Q: What does GGA-PBEsol give for InAl2YN4 (No. 12)?
A: The cell volume V is 173.4 Å³, the number of formula units Z is 2 and the volume per atom is 10.84 Å³.

Task: estimate the r2SCAN+rVV10 result for ScTlSb2O8 (No. 44).
Answer: unit cell volume (24 atoms) 295.4 Å³

Q: What does HSE give for V5Ge (No. 65)?
A: The volume of the unit cell is 157.6 Å³ and the number of atoms in the cell is 12.

Task: estimate the PET-OMat-S (machine-learned potential) result for CdGaInO4 (No. 160).
Answer: volume of the conventional unit cell (hexagonal axes) 279.6 Å³ and number of atoms in the cell 21

Task: estimate the SevenNet-0 (machine-learned potential) result for InSc3N4 (No. 215).
Answer: cell volume V 119.4 Å³ and number of formula units Z 1

Task: estimate the GGA-PBEsol result for Ge3Si (No. 115).
Answer: conventional cell volume 87.96 Å³, number of formula units Z 1 and volume per atom 21.99 Å³

Q: What does LDA give for HgTe (Pnma)?
A: The volume of the unit cell (Z = 4) is 245.6 Å³.

Task: estimate the GGA-PBEsol result for IrReP (No. 216).
Answer: unit cell volume 172.6 Å³ and number of formula units Z 4

Q: What does r2SCAN+rVV10 give for Cs2SeBr6 (No. 225)?
A: The unit cell volume is 1218 Å³ and the number of formula units Z is 4.

Q: What does r2SCAN+rVV10 give for OsFeF6 (No. 2)?
A: The conventional cell volume (Z = 1) is 97.92 Å³ and the volume per atom is 12.24 Å³.

Task: estimate the PET-OMAD-S (machine-learned potential) result for Mg3Sr5Ge4 (No. 215).
Answer: volume of the unit cell 363.9 Å³ and number of formula units Z 1

Q: What does r²SCAN give for OsNb (No. 123)?
A: The conventional cell volume is 32.08 Å³, the number of formula units Z is 1 and the volume per atom is 16.04 Å³.

Task: estimate the GGA-PBE result for PdIrMn2 (No. 123).
Answer: volume of the unit cell (4 atoms) 56.00 Å³

Task: estimate the r2SCAN+rVV10 result for NiZnScMg (No. 216).
Answer: volume of the conventional unit cell (Z = 4) 253.6 Å³

Q: What does PBE+D3(BJ) give for In6Se5S (No. 8)?
A: The conventional cell volume (24 atoms) is 685.1 Å³ and the volume per atom is 28.55 Å³.

Q: What does GGA-PBEsol give for SrSi2 (P63mc)?
A: The unit cell volume (6 atoms) is 141.8 Å³.

Task: estimate the PET-OMat-S (machine-learned potential) result for β-SnTe.
Answer: unit cell volume 262.8 Å³ and number of formula units Z 4

Task: estimate the AM05 result for ZrC (No. 186).
Answer: volume of the unit cell (Z = 6) 192.0 Å³

Q: What does rigid-ion Morse (force field) give for tetragonal GeO2?
A: The cell volume is 56.43 Å³ and the number of formula units Z is 2.

Q: What does GGA-PBEsol give for SnAg4La5 (No. 123)?
A: The volume of the unit cell is 269.3 Å³ and the number of atoms in the cell is 10.

Q: What does r2SCAN+rVV10 give for Ti3Se4 (C2/m)?
A: The conventional cell volume is 277.6 Å³ and the number of formula units Z is 2.

Q: What does r2SCAN+rVV10 give for Rh3WAs5 (No. 14)?
A: The unit cell volume is 1179 Å³ and the number of atoms in the cell is 72.

Q: What does vdW-DF-cx give for hexagonal GeSb4Te7 (P-3m1)?
A: The volume of the conventional unit cell (12 atoms) is 369.1 Å³.

Q: What does PET-MAD-S 1.6+D3(BJ) (machine-learned potential) give for Ca2SrNAs (No. 123)?
A: The cell volume (5 atoms) is 113.0 Å³.